Ti2VGeSi5 (C2) by DFT-PBEsol => density of states within about 0.2 eV of the Fermi level 0.346 states/eV per atom, shear modulus (Hill average) 134.6 GPa, Young's modulus (Hill average) 315.0 GPa, Poisson's ratio (Hill average) 0.170, longitudinal speed of sound in a polycrystal 8.334 km/s, transverse speed of sound in a polycrystal 5.253 km/s
CuAl (Cm) by DFT-r2SCAN => permittivity at 633 nm (ε1) -18, permittivity at 633 nm (ε2) 40
InMgBi (F-43m), under an applied pressure of 3 GPa by HSE03 => volume 29.0 Å³/atom
Sc4C3(100)/triclinic HfZrO4(001) [baddeleyite (001)] by r2SCAN+rVV10 => shortest distance across 1.99 Å